First-principles data

Within r2SCAN, orthorhombic CaGa₄Ru (Pmma) is found to have a states at the Fermi level of 0.47 per eV per atom.